{"compound": "Be2Sn2P3Bi", "space_group": "C2", "method": "HSE", "computed direct band gap [eV]": 0.928}
{"compound": "Ba3As2P4N8O6", "space_group": "P-1", "system": "-2.4% uniaxial strain along [001]", "method": "DFT-LDA", "computed direct band gap [eV]": 3.696}
{"compound": "calcite (CaCO3)", "method": "HSE", "computed direct band gap [eV]": 7.283}
{"compound": "KLaTe2", "space_group": "R-3m", "method": "HSEsol", "computed direct band gap [eV]": 2.768}
{"compound": "pseudocubic Si3P4", "space_group": "P-43m", "method": "HSEsol", "computed direct band gap [eV]": 1.048}
{"compound": "SrCaY4O8", "space_group": "Amm2", "system": "+2.4% equibiaxial strain in (001)", "method": "DFT-LDA", "computed direct band gap [eV]": 3.190}
{"compound": "Rb4AgI5", "space_group": "Immm", "system": "cell parameters taken from Rb4KI5", "method": "HSE", "computed direct band gap [eV]": 3.310}
{"compound": "InAlPAs", "space_group": "Pmm2", "system": "+2% equibiaxial strain in (001)", "method": "M06-SX", "computed direct band gap [eV]": 1.905}